Simulation summary

According to HSE06, on the structure from r2SCAN+U, KNa2CaFe2(PO4)3 (C2/c) has an electronic permittivity of 2.65.
At the HSE level, antiferroelectric KCN shows an electronic permittivity of 2.00, a refractive index of 1.42, a birefringence of 0.102, a reflectance below the gap of 0.030 and an electronic polarisability of 4.06 Å³ per formula unit. In experiments on KCN (Fm-3m), the refractive index is 1.41 (single crystal, at 589 nm, 298 K).
According to HSE, trigonal Pd₃As₂S₈ (P3̄m1) has an electronic permittivity of 6.30, a refractive index of 2.51, a birefringence of 0.159, a reflectance below the gap of 0.185 and an electronic polarisability of 46.8 Å³ per formula unit.
At the PBEsol+U level, triclinic BaV₈O₁₆ (P1̄) shows an electronic permittivity of 10.5, an ionic permittivity of 40.1, a refractive index of 3.25, a birefringence of 0.521, a reflectance below the gap of 0.280 and an electronic polarisability of 52.3 Å³ per formula unit.
According to HSE, trigonal CuScS₂ (P3m1) has an electronic permittivity of 7.63, a refractive index of 2.76, a birefringence of 0.048, a reflectance below the gap of 0.219 and an electronic polarisability of 11.9 Å³ per formula unit.
According to r2SCAN+U and HSE06, orthorhombic Y₂CrVO₈ (F222) has an electronic permittivity of 3.89, an ionic permittivity of 8.38, a refractive index of 1.97, a birefringence of 0.206, a reflectance below the gap of 0.107 and an electronic polarisability of 18.6 Å³ per formula unit.
According to HSE, tetragonal BiCuOS (P4/nmm) has an electronic permittivity of 9.34, a refractive index of 3.06, a birefringence of 0.190, a reflectance below the gap of 0.257 and an electronic polarisability of 11.3 Å³ per formula unit.
According to B3LYP, tetragonal CaAu₂O₄ (I4₁/a) has an electronic permittivity of 5.60, a lowest optical vibration at Γ of 106 cm⁻¹ and a highest vibration at Γ, with the longitudinal shift of 681 cm⁻¹.
According to r2SCAN and HSE06, triclinic AgCuF₃ (P1̄) has an electronic permittivity of 2.79, an ionic permittivity of 5.01, a refractive index of 1.67, a birefringence of 0.036, a reflectance below the gap of 0.063 and an electronic polarisability of 5.55 Å³ per formula unit.
At the r²SCAN level, ZnTa2O6 (Pbcn) shows an electronic permittivity of 5.05, an ionic permittivity of 35.4, a refractive index of 2.25, a birefringence of 0.065, a reflectance below the gap of 0.148 and an electronic polarisability of 14.0 Å³ per formula unit.
According to r2SCAN and r2SCAN+rVV10, tetragonal AgCuIn₂Te₄ (I4̄) has an electronic permittivity of 11.0, an ionic permittivity of 2.31, a refractive index of 3.32, a birefringence of 0.025, a reflectance below the gap of 0.289 and an electronic polarisability of 46.4 Å³ per formula unit.
At the r2SCANh level, hexagonal In₂BAs₃O₁₂ (P6₃/m) shows an electronic permittivity of 2.91, a lowest optical vibration at Γ of 56 cm⁻¹ and a highest vibration at Γ, with the longitudinal shift of 1424 cm⁻¹.
According to HSE, cubic Cd₄Be₃Si₃O₁₂Te (P4̄3n) has an electronic permittivity of 3.27, a refractive index of 1.81, a birefringence of 0.000, a reflectance below the gap of 0.083 and an electronic polarisability of 32.6 Å³ per formula unit.
According to HSE, monoclinic Ba₆BiP₃ (P2₁/m) has an electronic permittivity of 7.24, a refractive index of 2.69, a birefringence of 0.096, a reflectance below the gap of 0.210 and an electronic polarisability of 64.7 Å³ per formula unit.
At the r2SCANh level, monoclinic RaMo₃O₁₀ (P2₁/c) shows an electronic permittivity of 4.07.
According to HSEsol, B1 LiH has an electronic permittivity of 4.11. Experimentally, it has an electronic permittivity of 3.6 (low temperature).
According to r2SCAN+U and HSE06, Ti3V2O9 (C2/c) has an electronic permittivity of 5.91, an ionic permittivity of 40.3, a refractive index of 2.43, a birefringence of 0.105, a reflectance below the gap of 0.174 and an electronic polarisability of 21.5 Å³ per formula unit.
At the r2SCAN and r2SCAN+rVV10 level, monoclinic Ba₂Cu₂HfSe₅ (C2/m) shows an electronic permittivity of 8.56, an ionic permittivity of 18.8, a refractive index of 2.93, a birefringence of 0.415, a reflectance below the gap of 0.241 and an electronic polarisability of 42.0 Å³ per formula unit.
According to r²SCAN, tetragonal CdBeS₂ (I4̄2d) has an electronic permittivity of 5.37, an ionic permittivity of 3.54, a refractive index of 2.32, a birefringence of 0.086, a reflectance below the gap of 0.158 and an electronic polarisability of 10.8 Å³ per formula unit.
According to PBE0, rhombohedral perovskite PrAlO₃ has an electronic permittivity of 4.09.
According to HSE, orthorhombic MgZn₂S₃ (Imm2) has an electronic permittivity of 4.62, a refractive index of 2.15, a birefringence of 0.015, a reflectance below the gap of 0.133 and an electronic polarisability of 16.1 Å³ per formula unit.
According to HSE, orthorhombic LiZn(SO₄)F (Pnma) has an electronic permittivity of 2.51, a refractive index of 1.59, a birefringence of 0.036, a reflectance below the gap of 0.051 and an electronic polarisability of 6.93 Å³ per formula unit.
According to PBEsol+U, ilmenite-type NiTiO₃ (remark: on the crystal relaxed again in that) has an electronic permittivity of 5.86.
At the r²SCAN level, tetragonal K₃(SeO₄)F (I4/mcm) shows an electronic permittivity of 2.33, an ionic permittivity of 4.93, a refractive index of 1.53, a birefringence of 0.011, a reflectance below the gap of 0.043 and an electronic polarisability of 11.1 Å³ per formula unit.
At the r2SCAN+U and HSE06 level, orthorhombic Ba₂FeInO₅ (Imma) shows an electronic permittivity of 4.07, an ionic permittivity of 12.5, a refractive index of 2.02, a birefringence of 0.029, a reflectance below the gap of 0.114 and an electronic polarisability of 17.3 Å³ per formula unit.
According to r2SCAN and r2SCAN+rVV10, Mg2Sn2AsP3 (C2) has an electronic permittivity of 8.45, an ionic permittivity of 2.47, a refractive index of 2.91, a birefringence of 0.104, a reflectance below the gap of 0.238 and an electronic polarisability of 34.6 Å³ per formula unit.
At the HSE level, monoclinic GaAl₃N₄ (Cm) shows an electronic permittivity of 4.38, a refractive index of 2.09, a birefringence of 0.038, a reflectance below the gap of 0.125 and an electronic polarisability of 10.8 Å³ per formula unit.
At the r²SCAN level, delta-ZnAu₂(CN)₄ shows an electronic permittivity of 3.25, an ionic permittivity of 0.86, a refractive index of 1.80, a birefringence of 0.080, a reflectance below the gap of 0.082 and an electronic polarisability of 21.2 Å³ per formula unit.
According to HSE, cubic Li₂CuSb (F4̄3m) has an electronic permittivity of 13.3, a refractive index of 3.64, a birefringence of 0.000, a reflectance below the gap of 0.324 and an electronic polarisability of 12.0 Å³ per formula unit.
According to r2SCAN+U and HSE06, orthorhombic CoSiO₃ (Pbca) has an electronic permittivity of 3.19, an ionic permittivity of 4.57, a refractive index of 1.79, a birefringence of 0.015, a reflectance below the gap of 0.080 and an electronic polarisability of 5.36 Å³ per formula unit.
At the HSE level, cubic PdIn₆Ga₂O₈ (Fm3̄m) shows an electronic permittivity of 6.09, a refractive index of 2.47, a birefringence of 0.000, a reflectance below the gap of 0.179 and an electronic polarisability of 37.7 Å³ per formula unit.
According to r2SCAN+U and HSE06, beta-RbMnCl₃·2H₂O (remark: has imaginary modes) has an electronic permittivity of 2.59, a refractive index of 1.61, a birefringence of 0.078, a reflectance below the gap of 0.054, an electronic polarisability of 14.8 Å³ per formula unit and a highest polar longitudinal frequency of 3659 cm-1.